Calculated properties

At the r2SCAN+U level, sodium vanadium oxide (NaVO<sub>2</sub>) (space group I4<sub>1</sub>/amd) shows a conventional cell volume of 331.8 Å³ and a number of formula units Z of 8.